DFT results

We ran Boltzmann equation in PET-MAD, on a structure that the potential relaxed and DFT didn't on NaCoGeO₄ (P2₁/m) (temperature: 300) and found that its fractional contribution of the wave-like channel to κph at T = 300 K from the BTE using a machine-learning potential (MLP) is 2.53 %, its τ_4ph⁻¹/τ_tot⁻¹ for heat-carrying phonons at T = 300 K (machine-learned potential, Boltzmann equation) is 8.3 %, its phonon mean-free-path at a normalised accumulated thermal conductivity of 0.5 at 300 K (Peierls–Boltzmann equation, ML interatomic potential) is 32.4 nm, its aa component of the lattice thermal conductivity tensor at 300 K (phonon Boltzmann equation, ML interatomic potential) is 19.16 W/(m·K), its BTE-calculated LTC along the b axis at 300 K using a machine-learning force field (MLFF) is 20.98 W/(m·K) and its lattice thermal conductivity along the c axis at 300 K (BTE, MLIP) is 4.53 W/(m·K).
We ran HISS on Ba₂HfMnO₆ (Fm-3m) (remark: not the ground state) and found that its bulk modulus B is 191 GPa.
We ran DFT (r2SCAN) on La₂ZnPtO₆ (R-3) and found that its F_vib including zero-point energy at 50 K is 55 meV per atom, its F_vib including zero-point energy at 100 K is 52 meV per atom, its F_vib including zero-point energy at 200 K is 40 meV per atom, its F_vib including zero-point energy at 298 K is 18 meV per atom, its F_vib including zero-point energy at 600 K is -85 meV per atom and its F_vib including zero-point energy at 1000 K is -278 meV per atom.
We ran DFT (r2SCAN) on Ca₂TiSn₂O₈ (C2/m) (at 600 kelvin) and found that its a-axis phonon thermal conductivity κph is 2.8 W/(m·K), its κL along b is 4.3 W/(m·K) and its lattice thermal conductivity κl in the c direction is 3.8 W/(m·K).
We ran DFT (r2SCAN) on LiCu₂NbS₄ (I-4) and found that its ρ is 3.79 g/cm3 and its atomization energy per atom is 4.33 eV per atom.
We ran r2SCAN+rVV10 on C₁₁H₁₆N₂O₃ (P-1) and found that its mean Bader charge on carbon atoms is 0.36 e, its mean Bader charge on hydrogen atoms is 0.08 e, its mean Bader charge on oxygen atoms is -1.20 e and its mean Bader charge on nitrogen atoms is -0.85 e.
When I on O's site in amorphous ZrO2 is calculated with hybrid DFT (HSE06) (remark: this method missed its lab check; a learned potential made the glass; only 2 of 6 sites gave a value), the standard deviation over sites of the vertical charge transition level above the VBM, charge -1 to 0 is 0.29 eV.
When ZrRu₆Al₅ (Immm) is calculated with DFT (r2SCAN), the N(EF) is 0.79 per eV per atom.